DFT results

Calculations on CsKSn₂O₃ in #155 with r2SCAN+rVV10 yield a crystal density of 4.60 g/cc and a crystal binding energy relative to isolated atoms of 4.07 eV atom⁻¹.
Calculations on TaSi₃C₄ in #156 with PW91 yield a theoretical energy gap of 0.00 eV.